Calculated properties

Formula	Space group	expt.	Theory	Remark	Formation energy [eV per atom]
In2Ga2NAs3	Cm	-	optB86b-vdW	doubtful: it includes the strain energy of another functional's geometry	-0.1
monoclinic LaPO4	-	formation enthalpy = -1912.5 kJ/mol (monoclinic, 298 K)	B3LYP	-	-3.3